Within r²SCAN, BaNiUS₄ (space group P1̄) is found to have an absolute value of the spin moment μS at the Ni site (SOC included) of 1.08 μB, an absolute value of the spin moment μS at the U site (SOC included) of 1.51 μB and a total spin moment (SOC included) of 0.09 μB per formula unit.

Within r2SCAN + spin-orbit coupling, TaNb₂VSe₈ (space group R3m) is found to have an anisotropy constant K of -4.91 MJ/m³, an E_MAE of -2.0 meV per magnetic atom and a μ₀M_spin of 0.16 T.

tetragonal CaWO₄ was studied in r²SCAN, where its electron DOS effective mass equals 3.8 m0, its effective DOS Nc (T = 300 K) equals 1.8e+20 per cm³, its splitting between the lowest and second-lowest conduction bands equals 0.16 eV, its hole effective mass equals 3.2 m0, its hole DOS effective mass equals 6.4 m0 and its effective DOS Nv (T = 300 K) equals 4.1e+20 per cm³.

elpasolite Cs₂KScCl₆ was studied in r²SCAN, where its enthalpy of formation equals -2.42 eV per atom.

Within r²SCAN, MgAgAu₂ (space group I4/mmm) is found to have an electric field gradient (EFG) Vzz at magnesium nuclei of -0.15 ×10²¹ V/m², a ηQ(Mg) of 0.00, an absolute value of eQV_zz/h at the magnesium nucleus of 0.723 MHz, a maximum magnesium nuclear quadrupole resonance (NQR) frequency of 0.217 MHz, an electric field gradient (EFG) Vzz at silver nuclei of -4.31 ×10²¹ V/m² and a ηQ(Ag) of 0.00.

Ca₄SnS₅ (space group I4) was studied in r²SCAN, where its C16 equals -12.7 GPa.

Within r2SCAN shifted to the HSE06 gap, Rb3ReF8 (space group P63mc) is found to have an energy at which direct absorption first reaches 1 per micrometre of 5.20 eV, a calculated onset energy in excess of the band gap Eg of 1.49 eV, an energy at which direct absorption first reaches 10 per micrometre of 7.45 eV, a direct absorption coefficient at 589 nm of 0.00 per μm and a η_max of an ideal 0.5 μm thick solar cell (direct transitions only) of 0.0 %.

The V_{O} defect in cristobalite-type BAsO₄ was studied in r2SCAN with HSE06 band edges (remark: further charges may be stable), where its (2+/1+) defect level below the bottom of the conduction band equals 4.73 eV, its (1+/0) defect level above the top of the valence band equals 2.24 eV and its (1+/0) defect level below the bottom of the conduction band equals 4.62 eV.

Ti4Cr4CN3 (space group I4mm) was studied in r2SCAN+rVV10, where its enthalpy of formation equals -1.08 eV per atom.

K₂Tl₂MnCl₆ (space group C2/m) was studied in r2SCAN+U+rVV10 shifted to the HSE06 gap, where its refractive index in the long-wavelength limit equals 1.79, its high-frequency relative permittivity equals 3.21, its RI at 589 nm equals 1.83, its long-wavelength refractive-index anisotropy equals 0.037, its birefringence at 589 nm equals 0.042 and its Abbe no. equals 26.

HfTiGe (space group I4/mmm) was studied in r²SCAN, where its absolute value of eQV_zz/h at the titanium nucleus equals 10.5 MHz, its maximum titanium nuclear quadrupole resonance (NQR) frequency equals 2.22 MHz, its electric field gradient (EFG) Vzz at germanium nuclei equals -0.21 ×10²¹ V/m², its ηQ(Ge) equals 0.00, its absolute value of eQV_zz/h at the germanium nucleus equals 0.997 MHz and its maximum germanium nuclear quadrupole resonance (NQR) frequency equals 0.166 MHz.

Na4Er3BiS8 (space group R-3m) was studied in r²SCAN, where its minimum Er–S interatomic distance equals 2.73 angstrom, its minimum Bi–S interatomic distance equals 2.80 angstrom and its minimum Na–S interatomic distance equals 2.86 angstrom.

Within r2SCAN+rVV10, C₁₆H₁₅NOS (space group Cc) is found to have a distance to the convex hull of 166 meV per atom, a cohesive energy per atom of 5.05 eV per atom and a mass density of 1.43 g/cc.

Within r²SCAN, Hf₂TiRu₃ (space group P4/mmm) is found to have a (ρλ)_max (worst transport axis) of 21.5 ×10⁻¹⁶ Ω m².

Within r²SCAN, wurtzite AlP (space group P6₃mc) (at 600 K) is found to have a phonon thermal conductivity of 39 W/m·K, a lattice thermal conductivity κl in the absence of isotopic disorder of 39 W/m·K, a lattice thermal conductivity at a grain size of 100 nm of 20 W/m·K, a lattice thermal diffusivity (D_lat) of 20 mm²/s, an isochoric heat capacity Cv of 1.91 MJ/(m³ K) and an anharmonic phonon line width in % of frequency (heat-capacity-weighted average) of 0.78.

O vacancy in MgPd2PtO6 (space group Cmmm) (site 8p at 0.21 0.37 0) was studied in r2SCAN with HSE06 band edges, where its ZPL (e⁻ capture at q = 0) equals 0.33 eV, its lattice relaxation energy for electron capture by the 0 charge state equals 0.11 eV, its average phonon energy for electron capture in charge state 0 equals 41 meV, its lower bound on the Huang–Rhys factor S for electron capture in charge state 0 equals 2.8, its classical NMP barrier (e⁻ capture, initial charge state 0) equals 0.10 eV and its PL band maximum ħω_max for radiative capture of a CBM electron in charge state 0 equals 0.21 eV.